r2SCAN+rVV10 gives molybdic oxide-II (under +4.5% shear between [100] and [010]) (remark: doubtful) a hole effective mass (harmonic mean over directions) of 1.756 mₑ. DFT-HSE06 gives trigonal ZrCdSeO$_{6}$ in P312 (cell parameters taken from CdTiSeO$_{6}$) a frequency of the lowest Γ-point optical mode (negative values denote imaginary frequencies) of -88.85 1/cm. HSE06 + SOC gives electrons in orthorhombic SiS (silicon(II) sulfide) in Cmc2$_{1}$ a Seebeck coefficient (1e+18 cm⁻³ doping, 300 K) of -432 uV/K, a Seebeck coefficient (1e+19 cm⁻³ doping, 300 K) of -240 uV/K and a Seebeck coefficient (1e+20 cm⁻³ doping, 300 K) of -92 uV/K. DFT-r2SCAN gives Na3PaF7 in Cm an absolute local spin moment on Pa including SOC of 0.72 μB and a total spin magnetic moment with spin-orbit coupling of 0.94 μB per formula unit. r2SCAN+U gives orthorhombic PuMn$_{2}$O$_{6}$ in Pnnm a ΔE$_{f}$ of -2.19 eV/atom. r2SCAN+rVV10 with HSE06 band edges gives a Pd(110) [Fm$\bar{3}$m] contact on ZnSnP$_{2}$(110) [I$\bar{4}$2d] (remark: this method failed a lab check: a barrier's change between two metals on one substrate) an n-type barrier height of 1.16 eV and a p-type barrier height of 0.561 eV. DFT-HSE06 predicts that rhombohedral MoTi$_{4}$ in R$\bar{3}$m (remark: doubtful: it includes the strain energy of another functional's geometry) has a ΔE$_{f}$ of -0.01 eV/atom. DFT-r2SCAN predicts that triclinic SnK$_{4}$Sb$_{2}$F$_{14}$ in P$\bar{1}$ has an E_above_hull of 0.0 meV atom⁻¹, an E$_{coh}$ of 4.00 eV/atom, a theoretical density of 3.82 g/cm³ and a formation enthalpy with spin-orbit coupling of -2.850 eV/atom. r2SCAN+rVV10 with HSE06 band edges predicts that monolayer MoTe$_{2}$ on a TaSe$_{2}$ electrode (remark: this method failed a lab check: a barrier's change between two contacts, against spectra) has an n-type barrier height of 1.35 eV and a p-type barrier height of 0.0255 eV. DFT-r2SCAN gives orthorhombic PtNi$_{3}$Co$_{4}$ in Pmma a μ_Pt of 0.38 μB. r2SCAN+rVV10 predicts that orthorhombic InCa$_{11}$Sb$_{9}$ in Iba2 has a 11 component of the elastic stiffness tensor in Voigt notation of 82.2 GPa, a 12 component of the elastic stiffness tensor in Voigt notation of 25.6 GPa, a 13 component of the elastic stiffness tensor in Voigt notation of 21.0 GPa, a 22 component of the elastic stiffness tensor in Voigt notation of 62.2 GPa, a 23 component of the elastic stiffness tensor in Voigt notation of 26.8 GPa and a 33 component of the elastic stiffness tensor in Voigt notation of 80.8 GPa. DFT-r2SCAN predicts that orthorhombic AuAg$_{4}$Pd$_{3}$ in Immm has a mean atomic volume of 16.4 A^3/atom.